{"compound": "rhombohedral In4AlP4Sb", "space_group": "R3m", "method": "DFT (PBEsol)", "unit cell volume (hexagonal axes) [Å³]": 780.3, "number of formula units Z": 3}
{"compound": "orthorhombic Nb2MoWPt2Al10", "space_group": "Fmm2", "method": "PET-OMat-S (machine-learned potential)", "unit cell volume (64 atoms) [Å³]": 998.1, "volume per atom [Å³]": 15.60}
{"compound": "defect chalcopyrite ZnGa2Se4", "space_group": "I-4", "method": "r2SCAN-L", "unit cell volume (14 atoms) [Å³]": 341.0, "volume per atom [Å³]": 24.36}
{"compound": "PbIn2Se4", "space_group": "Cccm", "method": "r2SCAN+rVV10", "unit cell volume [Å³]": 796.0, "number of formula units Z": 4}